Within r2SCAN meta-GGA, HoOF (holmium oxyfluoride) (Pnma, #62) is found to have a unit-cell volume (Z = 4) of 143.8 Å³.